First-principles data

Within DFT (r2SCAN), Tl2MgGeS4 (I-42m) (remark: doubtful) is found to have an average high-frequency dielectric constant of 6.540 and a n_avg (long-wavelength limit, mean over directions) of 2.557.
Ag6SnF12 (R-3) was studied in DFT (r2SCAN) (remark: may be too low, without LO-TO splitting), where its ω_max equals 558 1/cm.
Within DFT (r2SCAN), Pd4SbAs (Cmc21) is found to have a ⟨q_Bader⟩(Pd) of -0.16 e, a ⟨q_Bader⟩(Sb) of 0.56 e and a ⟨q_Bader⟩(As) of 0.10 e.
Within hybrid DFT (HSE06), Cd8S6SeTe (R3m) (-2% uniaxial strain along [0001]) is found to have a volume per atom of 27 A^3/atom.
Within HSE06 with r2SCAN's spin-orbit shift, a WSi2N4/Bi2Se3 heterobilayer is found to have a calculated bandgap of WSi2N4 of 2.73 eV.
the Nb2Se (001) (C2/m)/SrAgP (10-12) (P63/mmc) interface was studied in r2SCAN+rVV10 (remark: this method failed a lab check: work of separation), where its W_sep equals 1.04 J m⁻².
Within r2SCAN + SOC, C8H10Br2CdN6O2 (P-1) is found to have a spin splitting ΔEVB of 0.00 meV, a spin-splitting parameter α of the valence band of 0.00 eV Å, a magnitude of the conduction-band spin splitting of 0.00 meV and a conduction-band spin-splitting coefficient α of 0.00 eV Å.
bilayer AgInP2Se6 was studied in r2SCAN+rVV10 (remark: this method failed a lab check: work of separation), where its work of separation W_sep equals 0.265 J m⁻².
Within r2SCAN+rVV10 with HSE06 band edges, a Br_Se center in Rb2Se2 (P-62m) (4h position, fractional coordinates 1/3, 2/3, 0.2) (remark: further charges may be stable) is found to have an unpaired electron count at charge 0 of 1 and an unpaired electron count at charge -1 of 0.00.
Within hybrid DFT (HSE06), C on As's site in Ba2SrAs4 (Fdd2) (site 16b at 0.08 0 0.01) is found to have a charge-state transition level (0/+) referenced to the VBM of 0.81 eV, a donor ionization energy (0/+) of 0.37 eV, an acceptor ionization energy (-/0) of 1.09 eV and a charge-state transition level (-/0) under the CBM of 0.09 eV.
Within r2SCAN with HSE06 band edges, LaZn/GaN (0001) (remark: this method failed its lab check) is found to have an n-type Schottky barrier height of 0.87 eV and a p-type Schottky barrier height of 2.28 eV.
Within DFT (r2SCAN), TiNbFe4 (F-43m) is found to have an average QTAIM atomic volume of Ti of 10.5 Å3, an average QTAIM atomic volume of Nb of 15.5 Å3 and an average QTAIM atomic volume of Fe of 13.6 Å3.
Within DFT (r2SCAN), the (100) surface of Rb2Cu2TiS4 (P42/mcm) (ending in half a plane of Cu over Rb) is found to have a surface LUMO depth below the bulk conduction band minimum of 0.51 eV and a half the trace of the surface stress tensor (tensile positive) of 0.1 N/m.
KPbAs (P63mc) was studied in r2SCAN shifted to the HSE06 gap + SOC, where its calculated absorption edge offset above Eg equals 0.08 eV, its optical absorption edge at 10 μm⁻¹ (direct transitions only) equals 1.55 eV, its α_dir(589 nm) equals 25 per μm and its ideal solar cell efficiency for a 0.5 μm thick absorber with direct absorption only equals 10.9 %.
zinc hexafluorosilicate (ZnSiF6) (P-31c) was studied in r2SCAN shifted to the HSE06 gap, where its n⊥c (λ = 589 nm) equals 1.43 and its refractive index nc at 589 nm equals 1.44.
Positive charge carriers (holes) in gallium(II) sulfide (GaS) (P-6m2) was studied in HSE06 + SOC, where its (S²σ/τ)_max at T = 300 K equals 7.7 ×10¹⁰ W/(m K² s) and its (S²σ/τ)_max at T = 600 K equals 17 ×10¹⁰ W/(m K² s).
NaTlHgF6 (P42nm) was studied in DFT (r2SCAN), where its average electron effective mass equals 0.51 mₑ.
NbSi3C3Sn (Pm) was studied in PET-OMAD-S (machine-learned potential), where its formation enthalpy equals 0.4 eV/atom.
Ti2TaNbCu8 (C2/m) (-1% isotropic strain within the (010) plane) was studied in DFT (r2SCAN), where its D(E) averaged from about 0.4 eV below to about 0.4 eV above EF equals 0.427 states/eV per atom, its strain energy equals 3.039 meV/atom and its average in-plane stress (σxx + σyy)/2 (tensile > 0) equals -3.723 GPa.
InGaBiAs (P-4m2) (superlattice with 2/2 periodicity) was studied in DFT-PBEsol, where its bulk modulus B equals 48 GPa.
Within r2SCAN+rVV10, C44H22F4N4 (P-1) is found to have a volume per atom of 10 A^3/atom.
Within DFT (r2SCAN), PrOs2B2 (Fddd) (remark: without LO-TO splitting) is found to have a highest phonon wavenumber at q = 0 (without LO–TO splitting) of 786 1/cm.
Interstitial F in Ba(AsF6)F (P-1) (in the growth that favours it most) was studied in r2SCAN with HSE06 band edges, where its E_form (EF at midgap) equals 1.14 eV.
Within DFT (r2SCAN), TiNi3Zn2 (P4/mmm) is found to have a volume scaling exponent of the magnetic moment of 0.67 and a bulk modulus B of 169 GPa.
the TlSe (110) (I4/mcm)/CdS (110) (F-43m) interface was studied in r2SCAN+rVV10, where its W_sep equals 0.524 J m⁻², its shortest interfacial contact distance equals 2.74 Å and its interface dipole potential equals -0.992 eV.
non-crystalline 52.7B2O3–47.3MgO (mol%) was studied in r2SCAN with HSE06's shift (remark: a learned potential made the glass), where its calculated band gap energy by the Tauc method equals 6.899 eV and its refractive index at 633 nm equals 1.555.
RhSi3P3 (P21) was studied in DFT (r2SCAN), where its electronic part of the relative permittivity (εel) equals 14.9, its ionic contribution to the dielectric constant equals 2.61, its real part of the refractive index equals 3.87, its birefringence equals 0.096, its reflectivity below the band gap equals 0.347 and its high-frequency polarizability α∞ equals 22.8 Å³ per formula unit.
Sc2CuAu (P4/mmm) was studied in DFT (r2SCAN), where its plasma energy equals 5.17 eV, its rms electron group velocity at EF equals 5.32 ×10⁵ m/s, its ρλ equals 10.2 ×10⁻¹⁶ Ω m², its lowest Drude plasma frequency equals 4.99 eV, its maximum plasma frequency equals 5.52 eV and its product of resistivity and electron mean free path along the most favourable axis equals 9.19 ×10⁻¹⁶ Ω m².
Pt2Si3 (0001) (P63/mmc) deposited on ZrSiO4 (100) (I41/amd) was studied in r2SCAN+rVV10 with HSE06 band edges (remark: this method failed a lab check: a barrier's change between two metals on one substrate), where its n-type Schottky barrier height equals 1.52 eV and its p-type Schottky barrier height equals 4.97 eV.
Within DFT (r2SCAN), Y4Al5Si6 (Cmc21) is found to have a resistivity × MFP, worst axis of 52.6 ×10⁻¹⁶ Ω m².
CdHg2Zn3S6 (Pmm2) was studied in Stillinger-Weber (force field) (remark: without LO-TO splitting), where its highest phonon wavenumber at q = 0 (without LO–TO splitting) equals 449 1/cm.
Within hybrid DFT (HSE06), RhCu (Pmmn) is found to have a calculated bandgap energy of 0.0 eV.